| crystal | symmetry | case | theory | density of states within about 0.4 eV of the Fermi energy [states/eV per atom] |
|---|---|---|---|---|
| ScTeSe | Cmcm | P(Te), dopant: P, 8.33% | DFT (LDA) | 0.269 |
| IrPtNi₄Al₆ | P1 | Hg(Al) (site 4 of 6), sublattice concentration 1/18 | rMS-RPBEl | 0.385 |